Calculated properties

Within r²SCAN, In3RhY3Ge2 (space group P-62m) is found to have a V_zz at the Y nucleus of 2.45 ×10²¹ V/m², an EFG asymmetry parameter η at the Y site of 0.50, a V_zz at the Rh nucleus of 3.83 ×10²¹ V/m², an EFG asymmetry parameter η at the Rh site of 0.00, a V_zz at the In nucleus of -15.7 ×10²¹ V/m² and an EFG asymmetry parameter η at the In site of 0.27.
The (100) surface of TaP (space group I41md) (8.3 Å film) was studied in r2SCAN+SOC (remark: doubtful: it includes the strain energy of another functional's geometry), where its surface energy per unit area equals 2.96 J/m2.